[PBEsol+DMFT] orthorhombic ordered SrRu2SiAs0.5P0.5 (space group Amm2, no. 38), -1% [010] uniaxial strain: max. long-lived d moment (PM state) = 0.061 μB, largest equal-time local magnetic moment of any d shell = 1.411 μB, mass enhancement factor = 1.098
[r²SCAN+rVV10] Tl2SnGeI6 (space group P4mm): cell volume per atom = 43.9 A^3/atom
[r²SCAN+rVV10] tetragonal ordered ZnTe0.5Se0.5 (space group P-4m2, no. 115): E_hull = 25 meV atom⁻¹, energy of cohesion = 2.80 eV atom⁻¹, calculated density = 5.56 g cm⁻³, DFT+SOC formation energy = -0.651 eV atom⁻¹
[HSE06+D3] LiAgGa2Po4 (space group I-4): magnetization M = 0.00 Bohr magnetons per atom
[r²SCAN+U] monoclinic K2NiSnO4 (space group C2, no. 5): electron effective mass m* = 0.42 m0
[r2SCAN] okayamalite (Ca2SiB2O7), neutral calcium monovacancy (VCa), at the Ca-rich extreme: formation enthalpy = 10.66 eV
[r²SCAN+rVV10] actinium oxide (0001) [P-3m1] covered by lutetium (0001) [P63/mmc] (remark: this method failed a lab check: work of separation): work of interfacial separation = 1.54 J m-2
[r2SCAN] LaIrAl2 (space group Cmcm): DOS at the Fermi level (SOC included) = 0.66 per eV per atom, E_coh with spin-orbit coupling = 5.23 eV atom⁻¹
[r²SCAN+rVV10] tetragonal Tl2ZnSiSe4 (space group I-42m, no. 121): minimum Si–Se interatomic distance = 2.30 Å, minimum Zn–Se interatomic distance = 2.49 Å, first-neighbor distance r(Tl–Tl) = 3.18 Å
[r2SCAN] double perovskite Sr2NdBiO6, (010) facet, top layer O, then O and SrO: E_surf = 1.11 J m-2
[r²SCAN+rVV10] rhombohedral Eu3As2S8 (space group R-3c, no. 167): ab-plane effective electron mass = 4.5 m0, electron effective mass along c = 0.97 m0
[HSE06] K2BaSnI6 (space group R3), at 2 GPa: lattice parameter a = 8.600 Å, lattice constant c = 20.55 Å, calculated density = 4.147 g cm⁻³, mean nearest-neighbor separation = 3.190 Å, shortest bond length from I to its first coordination sphere = 3.118 Å, maximum distance from I to its first-shell neighbors = 3.508 Å